Mg3CdS4 (P-43m), Li on Mg's site / the study of a defect (r²SCAN, along one configuration coordinate) / full width at half height of the defect luminescence band at 300 K 0.52 eV / defect Huang-Rhys factor S 31.5